First-principles data

formula, symmetry, method, mean bond length at the In site for 8-fold coordination [Å]
orthorhombic Sn3Ir3Ru3In2Mg, Imm2, DFT (r2SCAN), 2.758